Calculated properties

PBEsol gives SrBaN6Cl2 [#6] a unit cell volume of 176.3 Å³ and a number of formula units Z of 1.
PET-OMat-S (machine-learned potential) gives ZnMg3Cd4Se3Te5 [#6] a conventional cell volume of 513.2 Å³, a number of formula units Z of 1 and a volume per atom of 32.07 Å³.
LDA predicts that InTe [#160] has a volume of the unit cell (hexagonal axes) of 399.7 Å³ and a number of formula units Z of 6.
PBE predicts that ZnMgO2 [#187] has a unit-cell volume of 46.28 Å³ and a number of formula units Z of 1.